crystal	space group	case	functional	remark	result
Ba3CdTa2O9	P-3m1, No. 164	conduction electrons	HSE06+SOC	-	peak τ-scaled power factor σS²/τ at room temperature 8.5 ×10¹⁰ W/(m K² s); peak τ-scaled power factor σS²/τ at 600 K 27 ×10¹⁰ W/(m K² s); peak τ-scaled power factor σS²/τ at 900 K 45 ×10¹⁰ W/(m K² s)
AgAl3As2Se2	P-4m2, No. 115	conduction electrons	r²SCAN+SOC	-	max. power factor/τ (Seebeck magnitude ≥ 100 μV/K, T = 300 K) 1.8 ×10¹⁰ W/(m K² s); max. power factor/τ (Seebeck magnitude ≥ 100 μV/K, T = 600 K) 20 ×10¹⁰ W/(m K² s)
AgIn3As2S2	P-4m2, No. 115	conduction electrons	HSE06+SOC	-	peak τ-scaled power factor σS²/τ at room temperature 1.1 ×10¹⁰ W/(m K² s); peak τ-scaled power factor σS²/τ at 600 K 2.9 ×10¹⁰ W/(m K² s); peak τ-scaled power factor σS²/τ at 900 K 5.3 ×10¹⁰ W/(m K² s)
InVO4-V	-	hole transport	r²SCAN+SOC	-	peak τ-scaled power factor σS²/τ at room temperature 15 ×10¹⁰ W/(m K² s); peak τ-scaled power factor σS²/τ at 600 K 30 ×10¹⁰ W/(m K² s); peak τ-scaled power factor σS²/τ at 900 K 38 ×10¹⁰ W/(m K² s)
PrAsO4	I41/a, No. 88	hole transport	hybrid DFT (HSE06)	-	peak τ-scaled power factor σS²/τ at room temperature 19 ×10¹⁰ W/(m K² s); peak τ-scaled power factor σS²/τ at 600 K 29 ×10¹⁰ W/(m K² s); peak τ-scaled power factor σS²/τ at 900 K 32 ×10¹⁰ W/(m K² s)
HfZrO4	P21/c, No. 14	hole transport	HSE06+SOC	-	peak τ-scaled power factor σS²/τ at room temperature 5.7 ×10¹⁰ W/(m K² s); peak τ-scaled power factor σS²/τ at 600 K 15 ×10¹⁰ W/(m K² s); peak τ-scaled power factor σS²/τ at 900 K 28 ×10¹⁰ W/(m K² s)
CdZnSe2	R3m, No. 160	hole transport	r²SCAN+SOC	-	peak τ-scaled power factor σS²/τ at room temperature 6.5 ×10¹⁰ W/(m K² s); peak τ-scaled power factor σS²/τ at 600 K 21 ×10¹⁰ W/(m K² s); peak τ-scaled power factor σS²/τ at 900 K 41 ×10¹⁰ W/(m K² s)
Ag3AsS4	Pmn21, No. 31	hole transport	r²SCAN+SOC	The undoped crystal's own electrons and holes change the coefficient by 10 μV/K or more up to 10¹⁹ per cm³ at 900 K, and the second set's often at heavier doping and lower temperature too. Those values hang on the gap, and on giving electrons and holes the same relaxation time. r2SCAN usually makes a gap too narrow. HSE06 gives these bands a gap of 1.56 eV	peak τ-scaled power factor σS²/τ at room temperature 11 ×10¹⁰ W/(m K² s); peak τ-scaled power factor σS²/τ at 600 K 25 ×10¹⁰ W/(m K² s); peak τ-scaled power factor σS²/τ at 900 K 34 ×10¹⁰ W/(m K² s)
Ba6TeSe2S3	C2/m, No. 12	conduction electrons	HSE06+SOC	-	peak τ-scaled power factor σS²/τ at room temperature 10 ×10¹⁰ W/(m K² s); peak τ-scaled power factor σS²/τ at 600 K 28 ×10¹⁰ W/(m K² s); peak τ-scaled power factor σS²/τ at 900 K 48 ×10¹⁰ W/(m K² s)
Al2SiTe	I-42d	electrons	HSE06+SOC	-	peak τ-scaled power factor σS²/τ at room temperature 9.4 ×10¹⁰ W/(m K² s); peak τ-scaled power factor σS²/τ at 600 K 26 ×10¹⁰ W/(m K² s); peak τ-scaled power factor σS²/τ at 900 K 49 ×10¹⁰ W/(m K² s)
Al5Sb3Te3	Pmm2, No. 25	conduction electrons	HSE06+SOC	-	peak τ-scaled power factor σS²/τ at room temperature 15 ×10¹⁰ W/(m K² s); peak τ-scaled power factor σS²/τ at 600 K 49 ×10¹⁰ W/(m K² s); peak τ-scaled power factor σS²/τ at 900 K 87 ×10¹⁰ W/(m K² s)
Pb2O3	Cmcm, No. 63	hole transport	r²SCAN+SOC	The undoped crystal's own electrons and holes change the coefficient by 10 μV/K or more up to 10¹⁸ per cm³ at 900 K, and the second set's often at heavier doping and lower temperature too. Those values hang on the gap, and on giving electrons and holes the same relaxation time. r2SCAN usually makes a gap too narrow. HSE06 gives these bands a gap of 1.86 eV	peak τ-scaled power factor σS²/τ at 900 K 53 ×10¹⁰ W/(m K² s)
Ga2Se2S	Cc, No. 9	hole transport	HSE06+SOC	-	peak τ-scaled power factor σS²/τ at room temperature 5.7 ×10¹⁰ W/(m K² s); peak τ-scaled power factor σS²/τ at 600 K 17 ×10¹⁰ W/(m K² s); peak τ-scaled power factor σS²/τ at 900 K 26 ×10¹⁰ W/(m K² s)
In2Te2Se	I41md	holes	r²SCAN+SOC	-	max. power factor/τ (Seebeck magnitude ≥ 100 μV/K, T = 300 K) 8.2 ×10¹⁰ W/(m K² s)
CaMgSi	Pnma	holes	r²SCAN+SOC	The undoped crystal's own electrons and holes change the coefficient by 10 μV/K or more up to 10¹⁸ per cm³ at 300 K, up to 10¹⁹ at 600 K and up to 10²⁰ at 900 K, and the second set's often at heavier doping and lower temperature too. Those values, of which some even have their sign reversed, hang on the gap, and on giving electrons and holes the same relaxation time. r2SCAN usually makes a gap too narrow. HSE06 gives these bands a gap of 0.29 eV	peak τ-scaled power factor σS²/τ at room temperature 5.3 ×10¹⁰ W/(m K² s); peak τ-scaled power factor σS²/τ at 600 K 19 ×10¹⁰ W/(m K² s); peak τ-scaled power factor σS²/τ at 900 K 35 ×10¹⁰ W/(m K² s)
Cd2Sn2Sb3P	C2, No. 5	conduction electrons	HSE06+SOC	-	max. power factor/τ (Seebeck magnitude ≥ 100 μV/K, T = 300 K) 0.65 ×10¹⁰ W/(m K² s); max. power factor/τ (Seebeck magnitude ≥ 100 μV/K, T = 600 K) 1.9 ×10¹⁰ W/(m K² s)
BaMgSi	Pnma	electrons	r²SCAN+SOC	The undoped crystal's own electrons and holes change the coefficient by 10 μV/K or more up to 10¹⁸ per cm³ at 300 K, up to 10¹⁹ at 600 K and up to 10²⁰ at 900 K, and the second set's often at heavier doping and lower temperature too. Those values, of which some even have their sign reversed, hang on the gap, and on giving electrons and holes the same relaxation time. r2SCAN usually makes a gap too narrow. HSE06 gives these bands a gap of 0.37 eV	peak τ-scaled power factor σS²/τ at room temperature 8.9 ×10¹⁰ W/(m K² s); peak τ-scaled power factor σS²/τ at 600 K 28 ×10¹⁰ W/(m K² s); peak τ-scaled power factor σS²/τ at 900 K 47 ×10¹⁰ W/(m K² s)
ZrP2Se6	R3, No. 146	conduction electrons	r²SCAN+SOC	-	peak τ-scaled power factor σS²/τ at room temperature 15 ×10¹⁰ W/(m K² s); peak τ-scaled power factor σS²/τ at 600 K 21 ×10¹⁰ W/(m K² s); peak τ-scaled power factor σS²/τ at 900 K 22 ×10¹⁰ W/(m K² s)
KSn(SO4)F	P-1, No. 2	conduction electrons	r²SCAN+SOC	-	peak τ-scaled power factor σS²/τ at room temperature 16 ×10¹⁰ W/(m K² s); peak τ-scaled power factor σS²/τ at 600 K 32 ×10¹⁰ W/(m K² s); peak τ-scaled power factor σS²/τ at 900 K 41 ×10¹⁰ W/(m K² s)
CdZnTe2	P3m1, No. 156	hole transport	HSE06+SOC	-	max. power factor/τ (Seebeck magnitude ≥ 100 μV/K, T = 300 K) 2.5 ×10¹⁰ W/(m K² s); max. power factor/τ (Seebeck magnitude ≥ 100 μV/K, T = 600 K) 14 ×10¹⁰ W/(m K² s)
BaMgF4	Cmc21, No. 36	conduction electrons	HSE06+SOC	-	peak τ-scaled power factor σS²/τ at room temperature 3.0 ×10¹⁰ W/(m K² s); peak τ-scaled power factor σS²/τ at 600 K 8.4 ×10¹⁰ W/(m K² s); peak τ-scaled power factor σS²/τ at 900 K 15 ×10¹⁰ W/(m K² s)
HgSnS	P3m1, No. 156	conduction electrons	r²SCAN+SOC	The undoped crystal's own electrons and holes change the coefficient by 10 μV/K or more up to 10¹⁹ per cm³ at 600 K and up to 10¹⁹ at 900 K, and the second set's often at heavier doping and lower temperature too. Those values hang on the gap, and on giving electrons and holes the same relaxation time. r2SCAN usually makes a gap too narrow. HSE06 gives these bands a gap of 0.62 eV	peak τ-scaled power factor σS²/τ at room temperature 12 ×10¹⁰ W/(m K² s); peak τ-scaled power factor σS²/τ at 600 K 37 ×10¹⁰ W/(m K² s); peak τ-scaled power factor σS²/τ at 900 K 74 ×10¹⁰ W/(m K² s)
C4H6N11NaO2	C2/c, No. 15	conduction electrons	r²SCAN+SOC	-	peak τ-scaled power factor σS²/τ at room temperature 12 ×10¹⁰ W/(m K² s); peak τ-scaled power factor σS²/τ at 600 K 15 ×10¹⁰ W/(m K² s); peak τ-scaled power factor σS²/τ at 900 K 14 ×10¹⁰ W/(m K² s)
Sc2TeSe2	Immm, No. 71	hole transport	HSE06+SOC	-	max. power factor/τ (Seebeck magnitude ≥ 100 μV/K, T = 300 K) 2.3 ×10¹⁰ W/(m K² s); max. power factor/τ (Seebeck magnitude ≥ 100 μV/K, T = 600 K) 16 ×10¹⁰ W/(m K² s)
Sb2S3	P21/c	holes	HSE06+SOC	-	peak τ-scaled power factor σS²/τ at room temperature 13 ×10¹⁰ W/(m K² s); peak τ-scaled power factor σS²/τ at 900 K 30 ×10¹⁰ W/(m K² s)
biphosphammite (NH6PO4)	-	conduction electrons	HSE06+SOC	-	peak τ-scaled power factor σS²/τ at room temperature 3.0 ×10¹⁰ W/(m K² s); peak τ-scaled power factor σS²/τ at 600 K 8.4 ×10¹⁰ W/(m K² s); peak τ-scaled power factor σS²/τ at 900 K 15 ×10¹⁰ W/(m K² s)
SrGa2SiO6	C2/c, No. 15	conduction electrons	r²SCAN+SOC	-	peak τ-scaled power factor σS²/τ at room temperature 2.7 ×10¹⁰ W/(m K² s); peak τ-scaled power factor σS²/τ at 600 K 7.6 ×10¹⁰ W/(m K² s); peak τ-scaled power factor σS²/τ at 900 K 14 ×10¹⁰ W/(m K² s)
K2Pt(CN)6	P-31m, No. 162	hole transport	HSE06+SOC	The holes are so heavy that they may hop rather than move in bands, which the calculation assumes	peak τ-scaled power factor σS²/τ at room temperature 2.2 ×10¹⁰ W/(m K² s); peak τ-scaled power factor σS²/τ at 600 K 1.3 ×10¹⁰ W/(m K² s); peak τ-scaled power factor σS²/τ at 900 K 1.2 ×10¹⁰ W/(m K² s)
Ag2AuAlF6	C2/m, No. 12	conduction electrons	r²SCAN+SOC	-	peak τ-scaled power factor σS²/τ at room temperature 6.3 ×10¹⁰ W/(m K² s); peak τ-scaled power factor σS²/τ at 600 K 18 ×10¹⁰ W/(m K² s); peak τ-scaled power factor σS²/τ at 900 K 31 ×10¹⁰ W/(m K² s)
LiH3As2O7	C2/m, No. 12	conduction electrons	r²SCAN+SOC	-	peak τ-scaled power factor σS²/τ at room temperature 3.0 ×10¹⁰ W/(m K² s); peak τ-scaled power factor σS²/τ at 600 K 8.2 ×10¹⁰ W/(m K² s); peak τ-scaled power factor σS²/τ at 900 K 14 ×10¹⁰ W/(m K² s)
LaZn2PN4	I-42m, No. 121	conduction electrons	HSE06+SOC	-	peak τ-scaled power factor σS²/τ at room temperature 2.5 ×10¹⁰ W/(m K² s); peak τ-scaled power factor σS²/τ at 600 K 9.6 ×10¹⁰ W/(m K² s); peak τ-scaled power factor σS²/τ at 900 K 22 ×10¹⁰ W/(m K² s)
zinc-blende GaSb	F-43m	holes	HSE06+SOC	-	max. power factor/τ (Seebeck magnitude ≥ 100 μV/K, T = 600 K) 12 ×10¹⁰ W/(m K² s); max. power factor/τ (Seebeck magnitude ≥ 100 μV/K, T = 900 K) 29 ×10¹⁰ W/(m K² s)